Simulation summary

Calculations on MgLaCu2 (Fm-3m) ((111) in-plane biaxial strain of +3.6%) with HSE12s (remark: without LO-TO splitting) yield a highest phonon wavenumber at q = 0 (without LO–TO splitting) of 226 cm-1.
Calculations on SnGe5S2Te4 (Cm) (+2% [100] uniaxial strain) with PBEsol (remark: without LO-TO splitting) yield a highest phonon wavenumber at q = 0 (without LO–TO splitting) of 206 cm-1.
Calculations on PdGe (P213) with optB88-vdW (remark: without LO-TO splitting) yield a highest phonon wavenumber at q = 0 (without LO–TO splitting) of 162 cm-1.
Calculations on Sr2PtPd3 (R-3m) (+0.8% biaxial strain in the (10-10) plane) with PET-MAD-S 1.6 (machine-learned potential) (remark: without LO-TO splitting) yield a highest phonon wavenumber at q = 0 (without LO–TO splitting) of 207 cm-1.